Crystal, Space group, Theory, Result
Cd2Al2Se3Te2, P-3m1, rVV10, cell volume (9 atoms) 256.5 Å³; volume per atom 28.50 Å³
WZnAl2, I4/mmm, r2SCAN, cell volume 116.7 Å³; number of formula units Z 2; volume per atom 14.59 Å³
Ti7Mo2Al3, I4/mmm, r2SCAN, cell volume (Z = 2) 389.8 Å³
OsTlBr6, R-3m, PBEsol, cell volume (hexagonal axes) 713.7 Å³; number of formula units Z 3
SiSe2, P-3m1, PBEsol+D3(BJ), cell volume (3 atoms) 59.16 Å³
ordered Cd0.25Zn0.75O, P-4m2, vdW-DF2, cell volume 113.1 Å³; number of atoms in the cell 8
chalcopyrite AgGaSe2, I-42d, PET-OMat-S (machine-learned potential), cell volume (16 atoms) 412.6 Å³; volume per atom 25.79 Å³
KCrSeTe, R3m, SevenNet-0 (machine-learned potential), cell volume (hexagonal axes) 320.7 Å³; number of formula units Z 3